Computed values

Sc$_4$SnSe$_3$ (space group Cmmm) was studied in DFT-r2SCAN, where its unit-cell volume equals 347.3 Å³ and its number of formula units Z equals 2.
In$_3$P$_2$As (space group C222) was studied in DFT-PBEsol, where its unit-cell volume equals 630.7 Å³ and its number of atoms in the cell equals 24.
K$_3$AcBi$_2$S$_6$ (space group C2/m) was studied in r2SCAN+rVV10, where its unit-cell volume (Z = 2) equals 673.9 Å³.
Si$_3$C$_2$Ge (space group I-4m2) was studied in DFT-r2SCAN, where its unit-cell volume equals 158.4 Å³ and its number of formula units Z equals 2.
SrPdIn$_4$ (space group Cmcm) was studied in r2SCAN+rVV10, where its unit-cell volume (Z = 4) equals 581.3 Å³ and its volume per atom equals 24.22 Å³.
ordered Si$_{0.5}$Ge$_{0.5}$ (space group Cm) was studied in PET-OMAD-S (machine-learned potential), where its unit-cell volume equals 339.7 Å³ and its number of atoms in the cell equals 16.
Within DFT-r2SCAN, In$_2$ZnGeN$_4$ (space group I-4) is found to have a unit-cell volume of 213.0 Å³ and a number of atoms in the cell of 16.
PdAu (space group I4$_1$/amd) was studied in DFT-r2SCAN, where its unit-cell volume equals 129.4 Å³ and its number of formula units Z equals 4.
Within r2SCAN+D4, ThOHCl (space group R-3m) is found to have a unit-cell volume (hexagonal axes, 24 atoms) of 405.9 Å³ and a volume per atom of 16.91 Å³.
Within PET-MAD-S 1.6 (machine-learned potential), Zr$_2$CTe (space group P6$_3$/mmc) is found to have a unit-cell volume (8 atoms) of 145.1 Å³.
Within LC-ωPBE, NaCuAl2Se4 (space group I-4) is found to have a unit-cell volume of 374.5 Å³ and a number of formula units Z of 2.
Within DFT-PBEsol, Ag$_4$Al$_3$ (space group Fmmm) is found to have a unit-cell volume of 450.9 Å³ and a number of atoms in the cell of 28.
TaNbO$_5$ (space group I4mm) was studied in DFT-PBE, where its unit-cell volume (Z = 2) equals 265.9 Å³ and its volume per atom equals 18.99 Å³.
Within DFT-HSE06, ordered Sc$_{0.2}$In$_{0.4}$Ga$_{0.4}$N (space group R3m) is found to have a unit-cell volume (hexagonal axes, 30 atoms) of 408.1 Å³.
Within DFT-HSE06, RbHgGeF$_6$ (space group C2/m) is found to have a unit-cell volume (Z = 4) of 746.3 Å³.
Within DFT (LDA), HgCu5 (space group P-62m) is found to have a unit-cell volume of 73.05 Å³, a number of formula units Z of 1 and a volume per atom of 12.18 Å³.
Within r2SCAN+rVV10, YPI (space group C2/m) is found to have a unit-cell volume of 377.2 Å³ and a number of formula units Z of 4.
GaO(NH2) (space group Pmm2) was studied in r2SCAN+rVV10, where its unit-cell volume (Z = 1) equals 42.45 Å³.
ScNbTe$_2$ (space group P-3m1) was studied in DFT-PBE, where its unit-cell volume equals 91.50 Å³ and its number of formula units Z equals 1.
SnTa$_2$MoSe$_3$S$_3$ (space group P-1) was studied in DFT-r2SCAN, where its unit-cell volume (Z = 2) equals 439.0 Å³.
Within MACE-MPA-0 (machine-learned potential), TaCo2Ga (space group I4/mmm) is found to have a unit-cell volume of 104.0 Å³ and a number of atoms in the cell of 8.
CSi$_2$ (space group P3m1) was studied in PET-OMat-S (machine-learned potential), where its unit-cell volume (Z = 4) equals 154.4 Å³.
ordered Cd$_{0.25}$Hg$_{0.5}$Zn$_{0.25}$Te (space group P3m1) was studied in r2SCAN0, where its unit-cell volume equals 264.7 Å³ and its number of atoms in the cell equals 8.
ScCu$_3$O$_6$ (space group Cmmm) was studied in DFT-r2SCAN, where its unit-cell volume equals 204.1 Å³, its number of formula units Z equals 2 and its volume per atom equals 10.21 Å³.
Sr3As10P4 (space group P21/c) was studied in r2SCAN+rVV10, where its unit-cell volume (34 atoms) equals 861.2 Å³.
ZrTaAg (space group P4/nmm) was studied in DFT-HSE06, where its unit-cell volume equals 115.6 Å³ and its number of formula units Z equals 2.
Hf$_4$N$_3$ (space group C2/m) was studied in DFT-PBEsol, where its unit-cell volume equals 181.8 Å³ and its number of atoms in the cell equals 14.
Within DFT-r2SCAN, Ba$_3$U$_4$O$_{13}$ (space group I4/mmm) is found to have a unit-cell volume (40 atoms) of 640.0 Å³.
Within DFT-r2SCAN, HfPtAu$_2$ (space group P4/mmm) is found to have a unit-cell volume (4 atoms) of 70.78 Å³ and a volume per atom of 17.70 Å³.
Ta$_2$CoAl$_3$ (space group P6$_3$/mmc) was studied in EAM (force field) (remark: doubtful: it relaxed to a cell whose proportions differ from the given one's by over 8%), where its unit-cell volume equals 191.7 Å³, its number of formula units Z equals 2 and its volume per atom equals 15.98 Å³.
LiCoMnO$_3$ (space group P-1) was studied in PBE+U, where its unit-cell volume equals 121.3 Å³ and its number of formula units Z equals 2.
TbRh2B2C (space group I4/mmm) was studied in DFT-r2SCAN, where its unit-cell volume equals 147.1 Å³, its number of formula units Z equals 2 and its volume per atom equals 12.26 Å³.